[r²SCAN shifted to the HSE06 gap] Sm3AgSiS7 (space group P6_3): long-wavelength index of refraction = 2.57, ε∞ = 6.62, n at 589 nm = 2.73, long-wavelength Δn = 0.043, birefringence (λ = 589 nm) = 0.059, νd = 13
[r²SCAN+rVV10 shifted to the HSE06 gap] Cs2NbOCl5 (space group I4mm): long-wavelength index of refraction = 1.81, ε∞ = 3.28, n at 589 nm = 1.86, long-wavelength Δn = 0.030, birefringence (λ = 589 nm) = 0.050, νd = 23